Simulation summary

Crystal  Space group  Case  Functional  Result
Sr$_2$NiCu$_3$  Fmmm  -  r2SCAN meta-GGA  N_4d(E$_F$) of Sr in states/(eV·Sr atom) 0.36; N_3d(E$_F$) of Ni in states/(eV·Ni atom) 0.66; N_3d(E$_F$) of Cu in states/(eV·Cu atom) 0.095
FeSbS  P21/c  O on S's site, in the growth that favours it most  r2SCAN with HSE06 band edges  formation energy (charge +2, Fermi level at VBM) 0.85 eV; formation energy (charge +1, Fermi level at VBM) 1.25 eV; formation energy (charge 0, Fermi level at VBM) 2.07 eV; formation energy (charge -1, Fermi level at VBM) 3.21 eV